[PBEsol] monoclinic Cs2 Se3 Sn1 Te1 Zn1 (Cm, #8): electron band mass = 0.48 m_e
[r2SCAN+rVV10] tetragonal H5 In2 Re1 (I4mm, #107): electron band mass = 0.44 m_e
[LDA] In6S2OSe6 (Imm2): electron band mass = 0.15 m_e
[r2SCAN+rVV10] triclinic I2 S1 Se1 Zr1 (P-1, #2): electron band mass = 3.90 m_e